Simulation summary

Q: What does r2SCAN give for silicon substituting for gallium at the Pd(001)/GaAs(001) interface (0.78 x 10^14 cm^-2) (remark: an idealized interface; this method failed its lab check on Si and Ge)?
A: The Schottky barrier height change for electrons relative to the clean interface is -0.04 eV.

Task: estimate the HSE06 result for H as an interstitial at the interface of TiGe2(010) on Ge(001) (1.24×10¹⁴ per cm²) (remark: another sort of site lies lower; an idealized interface; the same calculation in r2SCAN failed its lab check).
Answer: Schottky barrier height change for electrons relative to the clean interface 0.02 eV

Q: What does r2SCAN give for Se in place of Si at the interface of NiSi(212) on Si(001) (1.69×10¹⁴ per cm²) (remark: an idealized interface; this method failed its lab check)?
A: The Schottky barrier height change for electrons relative to the clean interface is -0.27 eV.

Task: estimate the r2SCAN result for Be in place of Ga at the interface of Pd(001) on GaAs(001) (1.56×10¹⁴ per cm²) (remark: a nearly equal site gives another shift; a lone dopant may differ; an idealized interface; this method failed its lab check on Si and Ge).
Answer: Schottky barrier height change for electrons relative to the clean interface -0.02 eV

Q: What does r2SCAN give for substitutional Co on the Ti site at the C49-TiSi2(010)/Si(001) interface (1.69 x 10^14 cm^-2) (remark: another sort of site lies lower; a lone dopant may differ; an idealized interface; this method failed its lab check)?
A: The Schottky barrier height change for electrons relative to the clean interface is 0.04 eV.

Q: What does HSE06 give for Ge(001)/NiGe(010) heterointerface with P atoms occupying Ge sites (1.55 x 10^14 cm^-2) (remark: a coarse k-mesh; a lone dopant may differ; an idealized interface; the same calculation in r2SCAN failed its lab check)?
A: The Schottky barrier height change for electrons relative to the clean interface is -0.01 eV.

Task: estimate the r2SCAN result for Pt(001)/GaN(0001) interface with Zn on the Ga site (0.71 x 10^14 cm^-2) (remark: an idealized interface; this method failed its lab check on Si and Ge).
Answer: Schottky barrier height change for electrons relative to the clean interface 0.08 eV

Task: estimate the r2SCAN result for CoSi2(001)/Si(001) contact with a half-monolayer Co interface layer and Pt dopant on the interfacial Co site (1.69 x 10^14 cm^-2) (remark: an idealized interface; this method failed its lab check).
Answer: Schottky barrier height change for electrons relative to the clean interface -0.11 eV

Task: estimate the HSE06 result for Ge(001)/NiGe(212) heterointerface with Sb atoms occupying Ge sites (1.55 x 10^14 cm^-2) (remark: a coarse k-mesh; an idealized interface; the same calculation in r2SCAN failed its lab check).
Answer: Schottky barrier height change for electrons relative to the clean interface -0.13 eV

Q: What does r2SCAN give for Pd(001)/GaN(0001) interface with Be on the Ga site (1.42 x 10^14 cm^-2) (remark: a lone dopant may differ; an idealized interface; this method failed its lab check on Si and Ge)?
A: The Schottky barrier height change for electrons relative to the clean interface is -0.05 eV.